r2SCAN meta-GGA run on orthorhombic silver indium sulfide finished: isotropic average of the static dielectric tensor = 9.5, mean polar optical phonon energy = 34 meV, mean phonon energy = 21 meV